* ZnCd4S2Te3 (space group Cm): HSE06 unit cell volume 592.5 Å³, number of atoms in the cell 20
* Li4Mn3Cr(PO4)4 (space group Pm): HSE06 unit cell volume (Z = 1) 301.6 Å³
* rhombohedral ScAuO2 (space group R-3m): HSE06 unit cell volume (hexagonal axes, 12 atoms) 165.8 Å³, volume per atom 13.82 Å³
* monoclinic KOH (space group P2_1/c): PBEsol unit cell volume 158.3 Å³, number of formula units Z 4
* Cd2Pb8Se3STe6 (space group Pm): PBEsol (remark: doubtful: the cells may differ in a second way, such as a distortion that only some of them made, so their differences needn't come from the stated change) unit cell volume 650.7 Å³, number of formula units Z 1, volume per atom 32.54 Å³
* tetragonal VCaO2 (space group I4_1/amd): r2SCAN+U unit cell volume (Z = 4) 188.5 Å³, volume per atom 11.78 Å³
* monoclinic Nb4CN3 (space group P2/m): HSE06 unit cell volume 84.44 Å³, number of formula units Z 1, volume per atom 10.55 Å³
* Al2Mo3O12 (space group Pbcn): r2SCAN unit cell volume (68 atoms) 1036 Å³, volume per atom 15.23 Å³
* tetragonal Al4ZnPd3Sr2 (space group P-4m2): HSE06 unit cell volume (Z = 1) 203.8 Å³, volume per atom 20.38 Å³
* cubic Ir2La2O7 (space group Fd-3m): r2SCAN unit cell volume (Z = 8) 1156 Å³
* orthorhombic VTiW2S8 (space group Cmm2): PBEsol unit cell volume (Z = 2) 432.5 Å³
* Zr2Ti2CuAg (space group P4mm): r2SCAN unit cell volume 109.4 Å³, number of formula units Z 1